Simulation summary

monoclinic Sc2MgHfP4 (P2/m, #10) by DFT (r2SCAN) -> N_3d(E_F) of Sc in states/(eV·Sc atom) 0.13, N_5d(E_F) of Hf in states/(eV·Hf atom) 0.18, N_3p(E_F) of P in states/(eV·P atom) 0.11
trigonal AgTe2O6 (P-31m, #162) by DFT (r2SCAN) -> N_4d(E_F) of Ag in states/(eV·Ag atom) 0.056, N_5s(E_F) of Te in states/(eV·Te atom) 0.24, N_5p(E_F) of Te in states/(eV·Te atom) 0.006, N_2p(E_F) of O in states/(eV·O atom) 0.13
hexagonal SrCa2Ge6 (P6/mmm, #191) by DFT (r2SCAN) -> N_4d(E_F) of Sr in states/(eV·Sr atom) 0.30, N_3d(E_F) of Ca in states/(eV·Ca atom) 0.25, N_4s(E_F) of Ge in states/(eV·Ge atom) 0.12, N_4p(E_F) of Ge in states/(eV·Ge atom) 0.32
monoclinic AgS2 (P2/c, #13) by DFT (r2SCAN) -> N_4d(E_F) of Ag in states/(eV·Ag atom) 0.078, N_3p(E_F) of S in states/(eV·S atom) 0.17
orthorhombic Hf2PdPt (Pmn2_1, #31) by DFT (r2SCAN) -> N_5d(E_F) of Hf in states/(eV·Hf atom) 0.78, N_4d(E_F) of Pd in states/(eV·Pd atom) 0.11, N_5d(E_F) of Pt in states/(eV·Pt atom) 0.099
orthorhombic LaMg2Ga6 (Immm, #71) by DFT (r2SCAN) -> N_5d(E_F) of La in states/(eV·La atom) 0.58, N_4f(E_F) of La in states/(eV·La atom) 0.11, N_4s(E_F) of Ga in states/(eV·Ga atom) 0.030, N_4p(E_F) of Ga in states/(eV·Ga atom) 0.30
Pd5Au4In (P4/mmm) by DFT (r2SCAN) -> N_4d(E_F) of Pd in states/(eV·Pd atom) 0.28, N_5d(E_F) of Au in states/(eV·Au atom) 0.13, N_5s(E_F) of In in states/(eV·In atom) 0.052, N_5p(E_F) of In in states/(eV·In atom) 0.27
Hf6AlP2 (P-62m) by DFT (r2SCAN) -> N_5d(E_F) of Hf in states/(eV·Hf atom) 0.31, N_3p(E_F) of Al in states/(eV·Al atom) 0.048, N_3p(E_F) of P in states/(eV·P atom) 0.032